Calculated properties

r2SCAN+rVV10 predicts that Pnma SrTa2O6(100) on P21/m HfSe3(001) has an ideal work of separation of 0.377 J m⁻², a closest atomic contact across the interface of 3.18 angstrom and an interfacial dipole shift of -0.185 eV.
r2SCAN+rVV10 gives La2GeI2 (space group R-3m, rhombohedral) a phonon contribution to the Helmholtz free energy (T = 50 K) of 17 meV/atom, a phonon contribution to the Helmholtz free energy (T = 100 K) of 9 meV/atom, a phonon contribution to the Helmholtz free energy (T = 200 K) of -20 meV/atom, a phonon contribution to the Helmholtz free energy (T = 298 K) of -62 meV/atom, a phonon contribution to the Helmholtz free energy (T = 600 K) of -235 meV/atom and a phonon contribution to the Helmholtz free energy (T = 1000 K) of -524 meV/atom.
DFT-r2SCAN predicts that NdRhGe2 (space group Cmcm, orthorhombic) has an interband imaginary permittivity ε″ at 3 eV of 11 and an interband imaginary permittivity ε″ at 5 eV of 8.9.
DFT-r2SCAN gives LaAg2Zn3 (space group P6/mmm, hexagonal) a Tc assuming an effective Coulomb repulsion μ* of 0.10 of 2.3 K and a Tc assuming an effective Coulomb repulsion μ* of 0.16 of 0.96 K.
r2SCAN+rVV10 gives C18H38FeN14Ni (space group P-1) a nearest-neighbour N–H distance of 1.02 angstrom, a nearest-neighbour C–H distance of 1.09 angstrom, a nearest-neighbour C–N distance of 1.17 angstrom, a nearest-neighbour Fe–C distance of 1.88 angstrom and a nearest-neighbour Ni–N distance of 2.09 angstrom.
r2SCAN+U+rVV10 gives CsMn2GeCl8 (space group P-3, trigonal) a CBM effective mass of 0.87 mₑ.
Boltzmann equation in the hybrid HSE06 predicts that ZnBeS2 (space group I-42d, tetragonal) (temperature: 300) has an average lattice thermal conductivity at 300 K from the Boltzmann transport equation (HSE06) of 21.19 W/m-K, a κL along the lowest-κ direction at 300 K (HSE06, BTE) of 20.92 W/m-K, a κL,max/κL,min at 300 K (HSE06, BTE) of 1.02, a mean relative phonon linewidth at 300 K (BTE, HSE06) of 0.60 % and a relative weight of the Wigner coherence term in κ_lat at 300 K (BTE with the HSE06 hybrid functional) of 1.00 %.
DFT-r2SCAN predicts that a neutral O-site vacancy in Li3InV2O8 (space group C2/m, monoclinic) (O-rich regime) has a formation energy E_f of 4.93 eV.
r2SCAN+rVV10 shifted to the HSE06 gap predicts that CaAu2GeSe2S2 (space group C2, monoclinic) has a theoretical onset energy in excess of the band gap Eg of 0.97 eV, an energy at which direct absorption first reaches 10 per micrometre of 3.10 eV, an absorption coefficient at 589 nm from direct transitions of 0.35 per μm and a photovoltaic efficiency limit of a 0.5 μm film from direct optical transitions of 10.1 %.
r2SCAN+U predicts that FeInO3 (space group Pnma) has a net spin moment of 0.00 μB per atom.
r2SCAN with HSE06 band edges gives a Ti-on-Ta substitution in Ag2Ta4O11 (space group R-3c, rhombohedral) (at (0.36, 0, 0.25) on a 18e lattice site) (remark: further charges may be stable) a ZPL energy for electron capture by the 0 charge state of 3.25 eV, a dFC (electron capture, initial charge state 0) of 0.96 eV, an avg. phonon energy (e⁻ capture at q = 0) of 55 meV, a lower bound on the Huang–Rhys factor S for electron capture in charge state 0 of 17.5, a classical electron capture barrier ΔEb (initial charge 0) of 1.37 eV and a luminescence peak if a centre of charge 0 captures an electron radiatively of 2.29 eV.
DFT-PBEsol predicts that Sr3Al2Se6 (space group I4/mmm, tetragonal) has a frequency of the lowest Γ-point optical mode (negative values denote imaginary frequencies) of 31.66 cm⁻¹.
r2SCAN+rVV10 predicts that Ga2AlAsTe3 (space group Cm, monoclinic) has an E_hull of 23 meV/atom, a crystal binding energy relative to isolated atoms of 3.34 eV atom⁻¹, a mass density of 5.21 g cm⁻³ and an energy of formation including the spin-orbit interaction of -0.421 eV atom⁻¹.
DFT-r2SCAN gives Ba3U2P2O5 (space group I4/mmm, tetragonal) a valence-band separation Ev1 − Ev2 within the VBM spin channel of 0.00 eV.
DFT-r2SCAN gives FrTcO4 (space group I4_1/amd, tetragonal) an E_hull of 0.0 meV/atom, a mass density of 4.84 g cm⁻³ and an energy of formation including the spin-orbit interaction of -1.829 eV atom⁻¹.
r2SCAN+rVV10 predicts that a hexagonal TaS2(0001)/hexagonal Zn(0001) stack has an ideal work of separation of 0.845 J m⁻², a closest atomic contact across the interface of 2.45 angstrom and a Φ(TaS2) − Φ(Zn) of 1.88 eV.
DFT-r2SCAN gives AgAl4 (space group Immm, orthorhombic) a per-atom electron population of the occupied Ag(4d) states of 9.7, a DOS-weighted average of E − EF over occupied Ag 4d states of -5.94 eV, a per-atom electron population of the occupied Al(3p) states of 2.2 and a DOS-weighted average of E − EF over occupied Al 3p states of -4.46 eV.
DFT-HSE06 predicts that Rb3NaSc2Cl9 (space group P-3m1, trigonal) has a magnitude of the largest Sc magnetic moment within atomic spheres of 0.33 μB.
LAK predicts that gray As (space group R-3m) (remark: it relaxed far from the starting structure) has a polycrystalline shear modulus G of 12.1 GPa, a tensile modulus (isotropic) of 30.8 GPa, a ν_iso of 0.270, an elastic stiffness constant C11 of 104 GPa, an elastic stiffness constant C12 of 19.9 GPa and an elastic stiffness constant C13 of 9.8 GPa. Experimentally, it has a Young's modulus of 75.8 GPa, a C11 of 130 GPa (trigonal, single crystal, 298 K), a C12 of 30.3 GPa (trigonal, single crystal, 298 K) and a C13 of 64.3 GPa (trigonal, single crystal, 298 K).
DFT-r2SCAN predicts that Cu6Zn2Si (space group C2/m, monoclinic) has a Drude plasma energy ħΩ_p of 7.56 eV, an rms band velocity at the Fermi level of 10.1 ×10⁵ m/s, a figure of merit ρ0λ of 9.05 ×10⁻¹⁶ Ω m², a minimum plasma frequency of 6.67 eV, a ħω_p (max) of 8.15 eV and a resistivity scaling figure of merit ρλ for the best axis of 7.93 ×10⁻¹⁶ Ω m².
r2SCAN+rVV10 and HSE06 predicts that Ca5MnSe6 (space group C2/m, monoclinic) has a vibrational frequency with the highest IR intensity of 201 cm⁻¹, a maximum IR mode intensity of 750 km/mol, a summed IR intensity ΣI_IR of 3641 km/mol and a highest infrared-active longitudinal optical mode frequency of 274 cm⁻¹.
r2SCAN+rVV10 predicts that RbAuNpS3 (space group Cmcm, orthorhombic) has an E_hull of 0.0 meV/atom, a crystal binding energy relative to isolated atoms of 4.52 eV atom⁻¹ and a mass density of 6.73 g cm⁻³.
DFT-r2SCAN predicts that K3Y2AcO6 (space group C2/m) has a b-axis hole effective mass of 1.9 mₑ, a valence-band hole effective mass at an angle of 3° to the reciprocal axis c* of 2.1 mₑ and a m* of holes at 3° from the a-axis of 10 mₑ.
DFT-r2SCAN gives potassium superoxide (space group C2/c, monoclinic) a net spin moment of 0.00 μB per atom.